First-principles data

orthorhombic diantimony triselenide (Pnma), -2% biaxial strain in the (010) plane | GW (G₀W₀@HSE06) | computed lowest direct bandgap 1.421 eV [experiment: unstrained Sb2Se3 (Pnma): smallest direct gap 1.22 eV]
AlPd$_{3}$Mn$_{2}$ (P4mm), spins alternating (001) planes | r2SCAN (remark: doubtful: it includes the strain energy of another functional's geometry) | energy difference ΔE with respect to the ferromagnetically initialised state -14.35 meV per Mn atom